Simulation summary

Calculations on the (001) surface of RuNiGeSi (P21, #4) (9.4 Å film) with PBEsol yield a work function Φ of 4.78 eV.

Calculations on InAlN2 (R3m, #160) (+0.5% biaxial strain in the (0001) plane) with PBEsol on HSE06 bands+SOC yield an electron mobility (directional average, 300 K) of 1231 cm²/(V s), an average electron mobility in the strained plane at 300 K of 1167 cm²/(V s), an out-of-plane electron mobility at 300 K under in-plane strain of 1358 cm²/(V s), a μh (300 K, directional average) of 51.73 cm²/(V s), an average hole mobility in the strained plane at 300 K of 70.36 cm²/(V s) and a μp normal to the strained plane at 300 K of 14.47 cm²/(V s).

With r²SCAN with spin-orbit coupling, self-consistent, we obtain for Ba2FeIF6 (P4/mmm, #123) a K (self-consistent r2SCAN+SOC) of -2.62 MJ/m³ and an E_MCA per magnetic atom (self-consistent r2SCAN+SOC) of -4.645 meV.

With r2SCAN, we obtain for Cu3AgBr4 (Pm-3m, #221) a formation energy from the elements of -0.31 eV/atom.